Simulation summary

1. Zr3IrNi2Zn3 [P-62m]: HSE06 density of electronic states g(E) within roughly 0.2 eV on either side of the Fermi level 0.532 states/eV per atom
2. Ba2ScO4 [I4/mmm]: r2SCAN density of electronic states g(E) within roughly 0.2 eV on either side of the Fermi level 1.151 states/eV per atom